Calculated properties

Within PBEsol, monoclinic Cd2Ag3Au4 [C2/m, #12] is found to have a Debye temperature from elastic constants of 207.6 K.
PdAm(IO3)4 [P1] was studied in r2SCAN, where its palladium 4d occupation number per atom equals 8.8, its occupied Pd 4d band center relative to the valence band maximum equals -1.74 eV, its americium 6d occupation number per atom equals 1.0, its occupied Am 6d band center relative to the valence band maximum equals -5.62 eV, its americium 5f occupation number per atom equals 6.3 and its occupied Am 5f band center relative to the valence band maximum equals -0.88 eV.